{"compound": "orthorhombic iron dititanate", "space_group": "Cmcm, no. 63", "method": "r2SCAN", "net moment [μB per atom]": 0.50}
{"compound": "EuPd2Si2", "space_group": "I4/mmm", "method": "revPBE", "remark": "in its own antiferromagnetic order", "net moment [μB per atom]": 0.00}
{"compound": "orthorhombic Rb2MgAu9", "space_group": "Pmm2, no. 25", "method": "r2SCAN", "net moment [μB per atom]": 0.00}
{"compound": "tetragonal Sc3CoRu2", "space_group": "P4/mmm, no. 123", "method": "r2SCAN", "net moment [μB per atom]": 0.00}
{"compound": "TlCo2CrCl8", "space_group": "R-3", "method": "r²SCAN+U+rVV10", "net moment [μB per atom]": 0.25}
{"compound": "monoclinic Ca2CoGe2", "space_group": "C2/m, no. 12", "method": "r2SCAN", "net moment [μB per atom]": 0.00}
{"compound": "Sr6AgGa", "space_group": "I4/mmm", "method": "r2SCAN", "net moment [μB per atom]": 0.00}
{"compound": "cubic Ba2ScTeO6", "space_group": "Fm-3m, no. 225", "method": "r2SCAN", "net moment [μB per atom]": 0.00}
{"compound": "orthorhombic RuCo7", "space_group": "Pmmm, no. 47", "method": "r2SCAN", "net moment [μB per atom]": 1.74}
{"compound": "C28H22CuN4O6", "space_group": "P-1", "method": "r²SCAN+rVV10", "net moment [μB per atom]": 0.02}
{"compound": "hexagonal Cs3TlPb2(CO3)2AtF3", "space_group": "P-6m2, no. 187", "method": "r2SCAN", "net moment [μB per atom]": 0.00}
{"compound": "orthorhombic CuGeO3", "space_group": "Pmma", "system": "+1% biaxial strain in the (001) plane, other dimensions held", "method": "rVV10", "remark": "not the ground state", "net moment [μB per atom]": 0.20}
{"compound": "rhombohedral SrSnGe3", "space_group": "R-3m, no. 166", "method": "r²SCAN+rVV10", "net moment [μB per atom]": 0.00}
{"compound": "orthorhombic Pt2Au2IrO5", "space_group": "Pmn21, no. 31", "method": "r2SCAN", "remark": "the magnetic order is undecided", "net moment [μB per atom]": 0.08}
{"compound": "Sr2Y2Se5", "space_group": "Pnnm", "method": "r2SCAN", "net moment [μB per atom]": 0.00}
{"compound": "rhombohedral Rb4Ce3ThS8", "space_group": "R-3m, no. 166", "method": "r²SCAN+rVV10", "net moment [μB per atom]": 0.00}
{"compound": "hexagonal Co5Ni", "space_group": "P-62m, no. 189", "method": "r2SCAN", "net moment [μB per atom]": 1.58}
{"compound": "monoclinic Ni5Si", "space_group": "C2/m, no. 12", "method": "WC", "net moment [μB per atom]": 0.11}
{"compound": "Gd2O3", "space_group": "R-3c", "method": "HSE06", "net moment [μB per atom]": 2.80}
{"compound": "monoclinic BaAg(CO3)2", "space_group": "C2/c, no. 15", "method": "r2SCAN", "net moment [μB per atom]": 0.00}
{"compound": "monoclinic Ba4AmRu3O12", "space_group": "C2/m, no. 12", "method": "r2SCAN", "net moment [μB per atom]": 0.00}
{"compound": "rhombohedral BiMg2SbAs2Br4", "space_group": "R3m, no. 160", "method": "HSE06+D3", "net moment [μB per atom]": 0.00}
{"compound": "rhombohedral La5Sc", "space_group": "R32, no. 155", "method": "r2SCAN", "net moment [μB per atom]": 0.00}
{"compound": "cubic Y7Sc", "space_group": "Fm-3m, no. 225", "method": "r2SCAN", "net moment [μB per atom]": 0.00}